DFT results

Compound & Symmetry & Theory & Result & measured \\
\hline
gamma-Si$_{3}$N$_{4}$ & Fd$\bar{3}$m & r2SCAN shifted to the HSE06 gap & refractive index at long wavelengths 2.16; electronic permittivity 4.65; refractive index at 589 nm 2.19; Abbe number 58; onset of direct absorption at 1 per μm 5.89 eV; calculated onset above band gap 1.14 eV & Si3N4 (amorphous): electronic permittivity = 4.2; Si3N4 (phase not stated): refractive index = 2.03 (at 589 nm) \\
CeY2NpO8 & Pmmm & r2SCAN shifted to the HSE06 gap & refractive index at long wavelengths 2.46; electronic permittivity 6.03; refractive index at 589 nm 3.09; birefringence at long wavelengths 0.338; birefringence at 589 nm 1.571; onset of direct absorption at 1 per μm 2.20 eV & - \\
AlAsTe & P2$_{1}$3 & r2SCAN shifted to the HSE06 gap & refractive index at long wavelengths 3.73; electronic permittivity 13.9; refractive index at 589 nm 4.99; onset of direct absorption at 1 per μm 1.93 eV; calculated onset above band gap 1.03 eV; onset of direct absorption at 10 per μm 2.18 eV & - \\
Sr2VN3 & C2/c & r2SCAN shifted to the HSE06 gap & refractive index at long wavelengths 2.47; electronic permittivity 6.12; refractive index at 589 nm 2.70; birefringence at long wavelengths 0.062; birefringence at 589 nm 0.091; onset of direct absorption at 1 per μm 2.57 eV & - \\